Computed values

Task: estimate the r2SCAN meta-GGA result for Mn2Ni5Ge [No. 55].
Answer: maximum on-site magnetic moment 3.63 μ_B, net magnetization 1.29 T, abs(P(EF)) 0.00 % and FM stabilisation energy against the most favourable competing order 40 meV per magnetic atom